RbNa2P (Pmmn); r²SCAN; unit cell volume (8 atoms): 238.4 Å³; volume per atom: 29.80 Å³
YIn2GaN4 (Pmm2); GGA-PBE; unit cell volume (Z = 1): 102.5 Å³; volume per atom: 12.81 Å³
Sc12Ni5Ga (Immm); r²SCAN; unit cell volume (Z = 2): 692.3 Å³; volume per atom: 19.23 Å³
Ag2MoO4 (Fddd); r2SCAN+rVV10; unit cell volume: 831.0 Å³; number of atoms in the cell: 56
PbSnS2 (P4/mmm); PET-OMat-S (machine-learned potential); unit cell volume (4 atoms): 104.3 Å³
Si2GeO6 (C2); rigid-ion Morse (force field); unit cell volume: 247.3 Å³; number of atoms in the cell: 18; volume per atom: 13.74 Å³
ScCrO3 (Pnma); r2SCAN+U; unit cell volume (20 atoms): 199.4 Å³
AlSb (F-43m); PET-OMat-S (machine-learned potential); unit cell volume: 241.8 Å³; number of formula units Z: 4
MnAl2B6 (C2/m); MACE-MPA-0 (machine-learned potential); unit cell volume: 145.2 Å³; number of atoms in the cell: 18
YZr4N6 (Cmcm); GGA-PBEsol; unit cell volume (44 atoms): 549.1 Å³; volume per atom: 12.48 Å³
ordered PdSe0.75S1.25 (P3m1); BEEF-vdW; unit cell volume: 235.9 Å³; number of atoms in the cell: 12; volume per atom: 19.66 Å³
CaMgO2 (P4/mmm); GGA-PBE; unit cell volume (Z = 1): 48.44 Å³